Simulation summary

DFT-r2SCAN predicts that Np-237 Mossbauer data on tetragonal Rb2NpF8 in I4/mmm has an isomer shift against NpAl2 (Np) of -59 mm/s.
DFT-r2SCAN gives orthorhombic CaHfO3 in Pnma (at 600 K) a frequency below which heat is carried in 100 nm grains (50%) of 75 cm-1 and a frequency below which heat is carried in 100 nm grains (90%) of 362 cm-1.
DFT-r2SCAN gives Sr2PdAuAl4 in Amm2 a volume of 22.8 Å³/atom.
r2SCAN+U predicts that MnRuO4 in I41md has a density of 6.11 g/cm³.
DFT-r2SCAN predicts that Sr4CaAu5 in P4/mmm has a volume of 26.8 Å³/atom.
DFT-r2SCAN gives orthorhombic TaVPt2 in Cmmm a mean Bader charge (Ta) of 1.23 e, a mean Bader charge (V) of 1.09 e and a mean Bader charge (Pt) of -1.16 e.
DFT-PBEsol gives LaPtIn3 in I4mm a density of states within about 0.2 eV of the Fermi level of 0.480 states/eV per atom.
PET-MAD-S 1.6 (machine-learned potential) predicts that a neutral Ta vacancy (site 2 of 3) in HfTa5C6 in P-3m1 (48-atom cell, from the pure elements) has a formation energy of 4.20 eV.
DFT-r2SCAN gives tetragonal ScGeSe (101) in P4/nmm (Se-terminated, with Ge beneath) a tensile surface stress averaged over directions of -0.6 N/m.
DFT-r2SCAN gives trigonal K3CaCd2F9 in P-3m1 a distance to the next valence band of 0.00 eV.
DFT-r2SCAN predicts that tetragonal Ba2AgZn3Sn4 in P-4m2 has a reflectance (450 nm) of 55 %, a reflectance (550 nm) of 52 %, a reflectance (633 nm) of 50 % and a reflectance (650 nm) of 50 %.
HSE06 with spin–orbit coupling gives the InP0.6875As0.3125/In0.4375Al0.1875Ga0.375As heterojunction, strained to InP (001) an electron barrier from the first layer into the second of 0.0531 eV, a hole barrier from the first layer into the second of -0.155 eV, a calculated first layer's gap of 1.02 eV and a calculated second layer's gap of 0.918 eV.